Formula, Space group, Case, Theory, Remark, Result
Bi4In2S9, P-3c1, -, r²SCAN+rVV10, -, specific heat capacity at 300 K 0.264 J/(g K)
Sm5Si3C, P63/mcm, -, r2SCAN meta-GGA, -, interband ε2 at 3 eV 9.5; interband ε2 at 5 eV 10
MnN, I4/mmm, +2% equibiaxial strain in (100), PBEsol+DMFT, -, largest screened d-shell local moment in the paramagnetic phase 3.492 Bohr magnetons; largest instantaneous d-shell moment m_inst 3.707 Bohr magnetons
InAuTe, P3m1, -, HSE06 hybrid DFT, -, theoretical band gap 0.0 eV
V2MnK2O7, P-421m, -, r²SCAN+U, -, E_hull 0.0 meV/atom; ρ 2.81 g/cm3
Ga9Co3Yb2, Cmcm, -, r2SCAN meta-GGA, -, density of states at the Fermi level 0.64 per eV per atom
MgFe3O13P3, P21/m, -, HSE06 hybrid DFT, -, theoretical direct band gap 3.48 eV
Pd8Fe2Cr, C2/m, -, PET-OMat-S (machine-learned potential), not the ground state; without LO-TO splitting, ω_max(Γ) 209 cm^-1
orthorhombic RuGa2(111) deposited on hexagonal Si3N4(10-10), -, -, r²SCAN+rVV10 with HSE06 band edges, -, valence band offset (RuGa2 relative to Si3N4) 2.43 eV; conduction band offset (RuGa2 relative to Si3N4) -2.77 eV
In4Mg9, I4/m, "neutral Mg(In) defect, 39-atom simulation cell, Mg-rich chemical potentials", r2SCAN meta-GGA, -, E_f 0.0 eV
TiHf2S6, C2/m, -, r²SCAN+rVV10 with HSE06 band edges, only lower bounds, n-type Fermi-level limit below the conduction band edge -0.45 eV
La2TiO5, Pnma, -, r2SCAN meta-GGA, -, position of the strongest Raman peak 61 cm^-1; integrated intensity of the strongest Raman line as a percentage of the total 39; Raman efficiency of the strongest peak 950 ×10⁻⁹ per cm per sr; total Raman scattering efficiency S 2400 ×10⁻⁹ per cm per sr; average high-frequency dielectric constant ε∞ 4.24
amorphous Ga46Zn38Ge16 oxide, -, -, r²SCAN with HSE06's shift, a learned potential made the glass, RI at 633 nm 1.903
Tl2Sr4N, I41/amd, -, r2SCAN meta-GGA, -, ρλ figure of merit along the worst transport axis 197 ×10⁻¹⁶ Ω m²
CrCs2ClBr5, I4mm, -, r2SCAN meta-GGA, -, cell volume per atom 33 Å³/atom
Ag4NiPa, C2, -, r2SCAN meta-GGA, -, cell volume per atom 18 Å³/atom